First-principles data

Within r2SCAN+U, ordered spinel Li<sub>2</sub>NiGe<sub>3</sub>O<sub>8</sub> is found to have a mean net atomic charge of Li from Bader analysis of 0.90 e, a mean net atomic charge of Ni from Bader analysis of 1.30 e, a mean net atomic charge of Ge from Bader analysis of 2.50 e and a mean net atomic charge of O from Bader analysis of -1.33 e.
At1 N1 Th1 (space group P4/nmm) was studied in r2SCAN+rVV10, where its mean net atomic charge of Th from Bader analysis equals 2.38 e, its mean net atomic charge of N from Bader analysis equals -1.73 e and its mean net atomic charge of At from Bader analysis equals -0.65 e.
Co1 Y2 Zn2 (space group C2/m) was studied in r2SCAN meta-GGA, where its mean net atomic charge of Y from Bader analysis equals 1.51 e, its mean net atomic charge of Co from Bader analysis equals -1.14 e and its mean net atomic charge of Zn from Bader analysis equals -0.94 e.
Within r2SCAN meta-GGA, Mg2 O7 V2 (space group C2/c) is found to have a mean net atomic charge of Mg from Bader analysis of 1.77 e, a mean net atomic charge of V from Bader analysis of 2.31 e and a mean net atomic charge of O from Bader analysis of -1.17 e.
RbLiAc2S4 (space group Cmcm) was studied in r2SCAN+rVV10, where its mean net atomic charge of Rb from Bader analysis equals 0.83 e, its mean net atomic charge of Li from Bader analysis equals 0.88 e, its mean net atomic charge of Ac from Bader analysis equals 2.06 e and its mean net atomic charge of S from Bader analysis equals -1.46 e.
Within r2SCAN meta-GGA, VNiRuGa (space group F-43m) is found to have a mean net atomic charge of V from Bader analysis of 1.11 e, a mean net atomic charge of Ni from Bader analysis of -0.33 e, a mean net atomic charge of Ru from Bader analysis of -1.03 e and a mean net atomic charge of Ga from Bader analysis of 0.24 e.
Ag9Au2Sn (space group P4/mmm) was studied in r2SCAN meta-GGA, where its mean net atomic charge of Ag from Bader analysis equals 0.05 e, its mean net atomic charge of Au from Bader analysis equals -0.37 e and its mean net atomic charge of Sn from Bader analysis equals 0.31 e.
Within r2SCAN meta-GGA, LaNi2Rh3 (space group P6/mmm) is found to have a mean net atomic charge of La from Bader analysis of 1.60 e, a mean net atomic charge of Ni from Bader analysis of -0.07 e and a mean net atomic charge of Rh from Bader analysis of -0.49 e.